Within r²SCAN+rVV10, orthorhombic MnNiRb2S4 (Fddd) is found to have a magnetic moment of 0.0 μB per atom.
Within PBEsol, rhombohedral RuSrBa2O6 (R-3) (remark: not the ground state) is found to have a magnetic moment of 0.2 μB per atom.
Within PBEsol, monoclinic MnScLi2Se4 (P2/m) is found to have a magnetic moment of 0.5 μB per atom.
Within r2SCAN, rhombohedral ordered Zr0.5Ti0.5C (R-3m) is found to have a magnetic moment of 0.0 μB per atom.
tetragonal ZnLiCsTe2 (I-4m2) was studied in r²SCAN+rVV10, where its magnetic moment equals 0.0 μB per atom.
Within BEEF-vdW, tetragonal CoPtFe3Mn3 (P4mm) ((001) biaxial strain, ε = -0.75%) (remark: doubtful) is found to have a magnetic moment of 0.7 μB per atom.
Within r2SCAN, rhombohedral TaUC2 (R-3m) is found to have a magnetic moment of 0.0 μB per atom.
zircon-type thulium vanadate was studied in PBEsol (remark: 4f moments left out), where its magnetic moment equals 0.0 μB per atom.
hexagonal Ir6CrV (P-6m2) was studied in r2SCAN, where its magnetic moment equals 0.0 μB per atom.
Within r²SCAN+rVV10, Rb2UPo3 (C2/m) is found to have a magnetic moment of 0.0 μB per atom.
Within AM05+U, trigonal FeRbO6I (P312) is found to have a magnetic moment of 0.4 μB per atom.
trigonal VTaC (P3m1) was studied in r2SCAN, where its magnetic moment equals 0.0 μB per atom.
Within r²SCAN+U, orthorhombic V2MnSbO8 (Cmmm) is found to have a magnetic moment of 0.5 μB per atom.
Within HSE06, hexagonal Co5W (P-62m) (remark: doubtful: the cells may be in different spin or electronic states, so their differences needn't come from the stated change) is found to have a magnetic moment of 1.4 μB per atom.
Within revPBE0, monoclinic Mn2Mg2S3Se (C2/m) is found to have a magnetic moment of 0.0 μB per atom.
monoclinic ZrSr2Se4 (P2_1/c) was studied in r²SCAN+rVV10, where its magnetic moment equals 0.0 μB per atom.
Within r²SCAN+rVV10, trigonal Bi2SbTe2S (P-3m1) is found to have a magnetic moment of 0.0 μB per atom.
orthorhombic Sn3CoLa (Cmmm) was studied in r2SCAN, where its magnetic moment equals 0.2 μB per atom.
orthorhombic PuRbF4 (Pnma) was studied in r²SCAN+U, where its magnetic moment equals 0.0 μB per atom.
Within r2SCAN, herbertsmithite (Cu3ZnO6H6Cl2) is found to have a magnetic moment of 0.0 μB per atom.
trigonal Fe7Nb3Zr2 (P-3m1) was studied in PBEsol, where its magnetic moment equals 0.0 μB per atom.
Within r²SCAN+rVV10, rhombohedral UEu3S6 (R-3) is found to have a magnetic moment of 2.1 μB per atom.
tetragonal SnGdO (P4/nmm) was studied in r2SCAN, where its magnetic moment equals 0.0 μB per atom.
tetragonal Fe2Mn4GeSi (P-4m2) (P = 4 GPa) was studied in HSE06 (remark: doubtful: it relaxed to a cell whose proportions differ from the given one's by over 8%), where its magnetic moment equals 2.7 μB per atom.
Within HSE06+D3, tetragonal InZnCsAs2 (I-4m2) is found to have a magnetic moment of 0.0 μB per atom.
Within r²SCAN+rVV10, monoclinic AmRbCl6 (C2/m) is found to have a magnetic moment of 0.0 μB per atom.
Within r²SCAN+U, trigonal CoRbTeO6 (P312) is found to have a magnetic moment of 0.2 μB per atom.
cubic InIrFeZr (F-43m) (with the lattice vectors of TiFeIrIn) was studied in LDA, where its magnetic moment equals 0.0 μB per atom.
AmOBr3 (C2/m) was studied in r²SCAN+rVV10, where its magnetic moment equals 0.8 μB per atom.
Within r2SCAN, a (100) slab of tetragonal AlCoGe (P4/nmm) (t_film = 7.8 Å) is found to have a magnetic moment of 0.1 μB per atom.
Within r2SCAN, rhombohedral OsCa3Na3O8 (R-3m) is found to have a magnetic moment of 0.1 μB per atom.
Within r²SCAN+D3(BJ)-ATM, the (001) surface of Mg2CuAs2O8 (P-1) (18.6 Å film) is found to have a magnetic moment of 0.1 μB per atom.